* ordered Mg0.5Hg0.25Zn0.25S in R3m, no. 160, R3m chemical order, 10% hetero-pairs: PET-OMat-S (machine-learned potential) configurational energy relative to the ordered R3m structure containing 20% unlike pairs -0.162 meV atom⁻¹